Computed values

SevenNet-l3i5 (machine-learned potential) gives orthorhombic Pt8Sr3BaGe2Sb6 [Fmm2, no. 42] a volume of the unit cell (80 atoms) of 1875 Å³ and a volume per atom of 23.43 Å³.
r²SCAN gives rhombohedral Fe8ThY3 [R3m, no. 160] a volume of the unit cell (hexagonal axes) of 602.6 Å³ and a number of atoms in the cell of 36.
PBEsol predicts that ZrPdGe [P63mc] has a volume of the unit cell (Z = 2) of 103.7 Å³.
PBE+D4 gives ferroelectric sodium nitrite a volume of the unit cell (Z = 2) of 108.5 Å³.
r²SCAN gives YRhSi2 [R-3m] a volume of the unit cell (hexagonal axes) of 210.4 Å³, a number of formula units Z of 3 and a volume per atom of 17.53 Å³.
PBEsol gives CaLaPdAg [F-43m] a volume of the unit cell of 380.1 Å³ and a number of atoms in the cell of 16.
PET-OMat-S (machine-learned potential) gives tetragonal Ni2PtCoW2 [P4mm, no. 99] a volume of the unit cell of 79.91 Å³ and a number of formula units Z of 1.
r2SCAN+U+rVV10 predicts that monoclinic Mn2F5 [Pc, no. 7] has a volume of the unit cell (Z = 2) of 166.6 Å³ and a volume per atom of 11.90 Å³.
r²SCAN gives tetragonal silver hexafluorotitanate [P4_2/mnm, no. 136] a volume of the unit cell (Z = 2) of 277.7 Å³ and a volume per atom of 15.43 Å³.
MACE-MPA-0 (machine-learned potential) predicts that rhombohedral ordered Mg0.5Cd0.5 [R-3m, no. 166] has a volume of the unit cell (hexagonal axes, 6 atoms) of 135.6 Å³.
r²SCAN gives BaPt4B4 [I4/m] a volume of the unit cell (Z = 2) of 255.4 Å³ and a volume per atom of 14.19 Å³.
B3PW91 predicts that tetragonal HgCuAgSiS4 [I-4, no. 82] has a volume of the unit cell of 337.3 Å³ and a number of formula units Z of 2.